Calculated properties

r²SCAN run on Ba2Pd2Al3 (C2/m, monoclinic) finished: hull distance = 26 meV atom⁻¹, energy of cohesion = 3.91 eV atom⁻¹, electronic density of states at the Fermi level N(EF) = 0.56 per eV per atom, bare electronic specific heat coefficient γ = 9.31 mJ/(mol K²), density = 5.52 g/cm^3